DFT results

formula  space group  method  Zr local moment (4f moments not included) [μ_B]
Li2DyZrF8  I-4  DFT-r2SCAN  0.49